## AgCoPdO4 (Imma), at 600 K
r2SCAN+U results
median MFP of heat-carrying phonons: 7.5 nm
median heat-carrier speed: 2.5 km/s
median τ of heat-carrying phonons: 3.4 ps

## Zr3Ni2AuAl3 (P-62m)
r²SCAN results
elastic shear modulus: 69.3 GPa
Young's modulus: 179 GPa
Poisson coefficient: 0.29
calculated density: 7.34 g/cm^3
K: 144 GPa
universal anisotropy index A^U: 0.46

## inverse trirutile Cr2WO6 (P42/mnm), (110) surface, top layer 3 O, then Cr4W2O6
r2SCAN+U results
γ_surf: 1.38 J/m2

## EuNi2Si2N (I4/mmm)
r²SCAN results
CIELAB lightness: 66
a* coordinate in CIELAB color space: 4
yellowness (b*): 6
metric chroma C*ab: 7

## BaAsF (Cmcm), (001) biaxial strain, ε = -2%
LDA results
remark: doubtful
density of states within about 0.2 eV of the Fermi energy: 0.167 states/eV per atom

## LiAgCaPbBr6 (R3)
r²SCAN results
mean high-frequency relative permittivity: 3.850
n_avg (long-wavelength limit, mean over directions): 1.962
extraordinary minus ordinary refractive index: -0.013

## Be3N2 (Ia-3)
r²SCAN results
net spin moment: 0.00 μB/atom

## tetragonal LaCuOS (001) covered by tetragonal MnPt (001)
r2SCAN+rVV10 results
remark: this method failed a lab check: work of separation
W_sep: 2.39 J/m2

## H-phase Ti2AlC, (10-10) biaxial strain, ε = +1.5%
r2SCAN+rVV10 results
density of states within about 0.2 eV of the Fermi energy: 0.327 states/eV per atom

## Na3Tl3CaI8 (R-3m)
r2SCAN+rVV10 results
average Bader volume of Na: 10.2 Å^3
average Bader volume of Tl: 33.6 Å^3
average Bader volume of Ca: 14.8 Å^3
average Bader volume of I: 53.3 Å^3

## Sr2WO4S (Pna21)
r²SCAN results
theoretical lowest direct bandgap: 2.19 eV

## YCuZn (C2/m)
r²SCAN results
ε2 at 0.5 eV excluding the intraband (Drude) term: 90
ε2 at 0.75 eV excluding the intraband (Drude) term: 60
ε2 at 1 eV excluding the intraband (Drude) term: 42
ε2 at 1.25 eV excluding the intraband (Drude) term: 31
ε2 at 1.5 eV excluding the intraband (Drude) term: 20
ε2 at 2 eV excluding the intraband (Drude) term: 13

## Ca2ZnO3 (Cmc21)
PBEsol results
volume: 14.5 Å^3/atom

## CuGeAsTe (R3m), fixed CuSiAsTe cell
r²SCAN results
softest optical mode frequency at q = 0 (negative if unstable): 45.08 cm^-1

## ZrTa2P (Cmcm)
r²SCAN results
elastic tensor component C11: 302 GPa
elastic tensor component C12: 126 GPa
elastic tensor component C13: 136 GPa
elastic tensor component C22: 308 GPa
elastic tensor component C23: 123 GPa
elastic tensor component C33: 329 GPa

## C6H6BIO2 (P-1)
r2SCAN+SOC results
electronic band gap at the r2SCAN+SOC level: 3.49 eV

## NaAg3TiS4 (P-43m)
r²SCAN results
volume: 24.3 Å^3/atom

## BaSnZnSb2 (Cmc21)
HSE06 results
softest optical mode frequency at q = 0 (negative if unstable): 43.30 cm^-1

## MgGa2SnN4 (I-42m)
TM results
mh* (harmonic average over directions): 0.340 m0

## WTiCrC3 (P3m1)
HSE06 results
density of states within about 0.4 eV of the Fermi energy: 0.336 states/eV per atom
spin polarization near the Fermi level: 18.35 %
maximum atom-resolved spin moment: 0.344 μB

## HfTiZn2 (Fm-3m)
r²SCAN results
electronic density of states at the Fermi level N(EF): 0.22 per eV per atom

## orthorhombic InOF (011) covered by cubic InSb (110)
r2SCAN+rVV10 results
W_sep: 0.720 J/m2
minimum interfacial distance: 2.13 angstrom
dipole-induced potential shift at the interface: -0.254 eV

## NbNiZn (Pmma)
r²SCAN results
unscreened free-electron (Drude) plasma energy: 4.23 eV
lowest unscreened intraband plasma energy over electric-field directions: 1.89 eV
lowest volume plasmon energy Ep: 15.75 eV
solar absorptance of an opaque sample: 39 %
VLT (10 nm film): 15 %
width of the energy range where the principal components of Re ε differ in sign: 0.00 eV

## Hf2N2S (P63/mmc)
r²SCAN results
minimum hafnium–nitrogen bond distance d_min: 2.11 angstrom
minimum hafnium–sulfur bond distance d_min: 2.80 angstrom

## Ni2Mo3O8 (P63mc)
r2SCAN+U results
remark: without LO-TO splitting
highest Γ-point phonon frequency: 837 cm^-1

## Fe7Al (I4/mmm)
r²SCAN results
d ln M/d ln V: 0.60

## GaBiSe2 (C2/c)
MACE-MPA-0 (machine-learned potential) results
E_f: -0.33 eV/atom

## Y3Ga3Al2O12 garnet
r²SCAN results
density of states effective mass for electrons: 0.40 m0
effective density of states in the conduction band at room temperature: 6.4e+18 cm^-3
E_CB2 − E_CB1: 0.58 eV
mh*: 4.1 m0
density of states effective mass of holes: 6.5 m0
NV (300 K): 4.2e+20 cm^-3

## LiCeIn2Cl6 (C2/m)
r2SCAN+U results
average Bader volume of Li: 3.8 Å^3
average Bader volume of Ce: 19.8 Å^3
average Bader volume of In: 32.5 Å^3
average Bader volume of Cl: 32.5 Å^3

## KGaHfCl6 (P-31c)
r2SCAN+rVV10 shifted to the HSE06 gap results
direct absorption edge (α = 1 μm⁻¹): 4.28 eV
theoretical optical absorption onset relative to Eg: 0.33 eV
direct absorption edge (α = 10 μm⁻¹): 4.48 eV
direct contribution to the absorption coefficient at 589 nm: 0.00 per μm
limiting efficiency of a 0.5-micrometre-thick solar cell based on the direct absorption spectrum: 0.0 %

## Ca3SeTe2 (P-3m1)
r²SCAN results
E_f: -2.04 eV/atom

## Ta2WMo6 (C2/m)
MACE-MPA-0 (machine-learned potential) results
volume: 16.2 Å^3/atom